First-principles data

SCAN run on SrAuO2 in P4/mmm, tetragonal finished: cell volume = 60.15 Å³, number of formula units Z = 1
MACE-MPA-0 (machine-learned potential) run on BaSrIrMg in R3m, rhombohedral finished: cell volume (hexagonal axes, 12 atoms) = 439.8 Å³, volume per atom = 36.65 Å³
vdW-DF run on CaSc2Cu3 in P4/mmm, tetragonal finished: cell volume (6 atoms) = 116.6 Å³
PET-OMat-S+D3(BJ) (machine-learned potential) run on In3Ga3SbP5 in P31m finished: cell volume = 289.3 Å³, number of formula units Z = 1
GGA-PBEsol run on Ta5NbW in Cm, monoclinic finished: cell volume (Z = 2) = 242.7 Å³, volume per atom = 17.33 Å³
r²SCAN run on Cs3Mo2Br9 in R3m, rhombohedral finished: cell volume (hexagonal axes) = 1454 Å³, number of formula units Z = 3
DFT-LDA run on SnTe in R3m, rhombohedral finished: cell volume (hexagonal axes) = 181.8 Å³, number of formula units Z = 3
r2SCAN+rVV10 run on Li3AlSb2 in Cmce finished: cell volume = 1075 Å³, number of atoms in the cell = 48
r²SCAN run on Bi15Mg32NbO72 in P3, trigonal finished: cell volume (Z = 1) = 1373 Å³, volume per atom = 11.44 Å³
GGA-PBEsol run on HfTi3Ga2 in Pmc2_1, orthorhombic finished: cell volume = 204.0 Å³, number of formula units Z = 2
r2SCAN+rVV10 run on NiAuSn2Bi4 in C2/m, monoclinic finished: cell volume = 4421 Å³, number of formula units Z = 20, volume per atom = 27.63 Å³
PET-MAD-S 1.6 (machine-learned potential) run on AlAs in P6_3/mmc, hexagonal finished: cell volume (Z = 2) = 87.95 Å³
r²SCAN run on GaAl2PBi2 in P3m1, trigonal finished: cell volume = 168.5 Å³, number of formula units Z = 1
r²SCAN run on In2Sn3Si2 in P1, triclinic finished: cell volume = 2214 Å³, number of formula units Z = 11
r2SCAN+rVV10 run on Nb6SnAs in Pm-3 finished: cell volume (8 atoms) = 141.2 Å³, volume per atom = 17.65 Å³
r²SCAN run on LiAlO2 in P6_3/mmc, hexagonal finished: cell volume (8 atoms) = 77.61 Å³
GGA-PBEsol run on YSc4GaN6 in Cm finished: cell volume = 276.5 Å³, number of formula units Z = 2
r²SCAN run on CdHg2S2Se in Cmc21 finished: cell volume = 649.3 Å³, number of formula units Z = 4
revPBE run on ErAu2 in I4/mmm, tetragonal finished: cell volume (Z = 2) = 127.3 Å³, volume per atom = 21.22 Å³
GGA-PBEsol run on PrRh2Si2 in I4/mmm, tetragonal finished: cell volume = 164.2 Å³, number of atoms in the cell = 10, volume per atom = 16.42 Å³
AM05 run on TiTa4Mo in F-43m finished: cell volume (Z = 4) = 429.1 Å³, volume per atom = 17.88 Å³
r²SCAN run on HP3-SiS2 finished: cell volume (12 atoms) = 268.1 Å³
DFT-LDA run on hexagonal BN finished: cell volume (4 atoms) = 35.14 Å³
GGA-PBEsol run on TiNiP in Pnma, orthorhombic finished: cell volume = 145.3 Å³, number of formula units Z = 4